{"compound": "chalcopyrite BeSnP2", "system": "temperature: 300, grain: 20, mass of: Be, mass: 24.3", "method": "Boltzmann equation in r2SCAN, with Be's mass set to 24.3", "mean lattice thermal conductivity in grains of 20 nm at 300 K by the Boltzmann equation in r2SCAN, with one element's mass changed [W/(m K)]": 3.99}